Simulation summary

Task: estimate the r2SCAN+rVV10 result for Fm-3m KH(110) on P63mc ZnO(11-20).
Answer: ideal work of separation (W_sep) 1.27 J/m^2, shortest interfacial contact distance 1.61 Å and potential step due to the interface dipole -2.52 eV

Task: estimate the r2SCAN+rVV10 result for Cu (100) [Fm-3m] with a Pt2Si3 (10-10) [P63/mmc] overlayer, fit 3.
Answer: ideal work of separation (W_sep) 2.66 J/m^2, shortest interfacial contact distance 2.24 Å and contact potential 0.386 eV

Task: estimate the r2SCAN+rVV10 result for P-31m InSiTe3(0001) on C2221 Y3TaO7(110).
Answer: ideal work of separation (W_sep) 0.650 J/m^2, shortest interfacial contact distance 1.62 Å and potential step due to the interface dipole 0.452 eV

Task: estimate the r2SCAN+rVV10 result for YB2 (10-11) [P6/mmm] with a FeNi3 (100) [Pm-3m] overlayer.
Answer: ideal work of separation (W_sep) 3.71 J/m^2, shortest interfacial contact distance 2.13 Å and contact potential 1.51 eV

Q: What does r2SCAN+rVV10 give for Ta2O5 (110) [C2/c] with an YOF (0001) [R-3m] overlayer?
A: The ideal work of separation (W_sep) is 0.82 J/m^2, the shortest interfacial contact distance is 2.10 Å and the potential step due to the interface dipole is -0.40 eV.

Q: What does r2SCAN+rVV10 give for Cu (111) [Fm-3m] with a PdTe (10-10) [P63/mmc] overlayer, fit 4?
A: The ideal work of separation (W_sep) is 1.87 J/m^2, the shortest interfacial contact distance is 2.50 Å and the contact potential is 0.0397 eV.

Q: What does r2SCAN+rVV10 give for La2Si2O7 (011) [P21/c] with an InGaP2 (112) [P-4m2] [zincblende (110)] overlayer?
A: The ideal work of separation (W_sep) is 0.71 J/m^2, the shortest interfacial contact distance is 2.16 Å and the potential step due to the interface dipole is 2.18 eV.

Task: estimate the r2SCAN+rVV10 result for ZnS (100) [F-43m] with a SrBr2 (001) [P4/n] overlayer.
Answer: ideal work of separation (W_sep) 0.860 J/m^2, shortest interfacial contact distance 2.48 Å and potential step due to the interface dipole -1.77 eV

Q: What does r2SCAN+rVV10 give for K2PtCl6 (110) [Fm-3m] with a TiAl3 (001) [I4/mmm] overlayer (remark: this method failed a lab check: work of separation)?
A: The ideal work of separation (W_sep) is 1.47 J/m^2.

Task: estimate the r2SCAN+rVV10 result for TiO2 (112) [I41/amd] with a SrMnO3 (100) [Pm-3m] overlayer.
Answer: ideal work of separation (W_sep) 2.02 J/m^2, shortest interfacial contact distance 1.80 Å and potential step due to the interface dipole -0.25 eV

Q: What does r2SCAN+rVV10 give for MnF2 (100) [P42/mnm] with a Mo3Si (100) [Pm-3n] overlayer (remark: this method failed a lab check: work of separation)?
A: The ideal work of separation (W_sep) is 1.32 J/m^2.

Task: estimate the r2SCAN+rVV10 result for CsF (100) [Fm-3m] with an InAs (100) [F-43m] overlayer.
Answer: ideal work of separation (W_sep) 0.531 J/m^2, shortest interfacial contact distance 2.24 Å and potential step due to the interface dipole 2.49 eV

Q: What does r2SCAN+rVV10 give for the interface between Fe (110) and HfN (001)?
A: The separation work is 3.35 J/m^2, the W_adh (upper limit 2 × metal surface energy) is 3.35 J/m^2, the contact angle θ is 80 deg and the equilibrium interfacial distance d_0 is 2.26 Å.

Q: What does r2SCAN+rVV10 give for PtSe2 (0001) [P-3m1] with a PtSi (011) [Pnma] overlayer?
A: The ideal work of separation (W_sep) is 0.80 J/m^2, the shortest interfacial contact distance is 2.39 Å and the contact potential is 0.05 eV.

Q: What does r2SCAN+rVV10 give for NaLuS2 (10-14) [R-3m] with a KF (100) [Fm-3m] overlayer?
A: The ideal work of separation (W_sep) is 0.463 J/m^2, the shortest interfacial contact distance is 2.10 Å and the potential step due to the interface dipole is -2.50 eV.

Task: estimate the r2SCAN+rVV10 result for the interface between Ag (111) and TiN (110).
Answer: separation work 1.94 J/m^2, W_adh (upper limit 2 × metal surface energy) 1.94 J/m^2, contact angle θ 55 deg and equilibrium interfacial distance d_0 2.42 Å

Task: estimate the r2SCAN+rVV10 result for P6/mmm TaB2(10-12) on Pm-3n V3Ge(100).
Answer: ideal work of separation (W_sep) 4.41 J/m^2, shortest interfacial contact distance 2.12 Å and contact potential 0.54 eV

Task: estimate the r2SCAN+rVV10 result for P4/mmm TiAl(101) on Fm-3m Tl2PtCl6(110) (remark: this method failed a lab check: work of separation).
Answer: ideal work of separation (W_sep) 1.61 J/m^2

Task: estimate the r2SCAN+rVV10 result for the interface between Pb (001) and Mg2SiO4 (100) (remark: this method failed a lab check: a work of adhesion's change between two substrates).
Answer: separation work 0.50 J/m^2, W_adh (upper limit 2 × metal surface energy) 0.50 J/m^2 and contact angle θ 86 deg

Q: What does r2SCAN+rVV10 give for the interface between Sn (100) and W-terminated WC (0001)?
A: The separation work is 3.09 J/m^2, the W_adh (upper limit 2 × metal surface energy) is 1.19 J/m^2, the contact angle θ is 0 deg and the equilibrium interfacial distance d_0 is 2.38 Å.

Task: estimate the r2SCAN+rVV10 result for RbCaF3 (110) [Pm-3m] with a Na (110) [Im-3m] overlayer (remark: this method failed a lab check: work of separation).
Answer: ideal work of separation (W_sep) 0.424 J/m^2

Task: estimate the r2SCAN+rVV10 result for Cmcm BaZnOS(010) on Pm-3m BaSnO3(100).
Answer: ideal work of separation (W_sep) 0.790 J/m^2, shortest interfacial contact distance 2.60 Å and potential step due to the interface dipole -0.264 eV

Task: estimate the r2SCAN+rVV10 result for MgSiAs2 (110) [I-42d] with a Bi2GeO5 (110) [Cmc21] overlayer.
Answer: ideal work of separation (W_sep) 1.53 J/m^2, shortest interfacial contact distance 1.69 Å and potential step due to the interface dipole -1.95 eV

Q: What does r2SCAN+rVV10 give for SnO2 (110) [P42/mnm] with a Ba3As14 (010) [P21/c] overlayer?
A: The ideal work of separation (W_sep) is 1.17 J/m^2, the shortest interfacial contact distance is 2.46 Å and the potential step due to the interface dipole is -1.35 eV.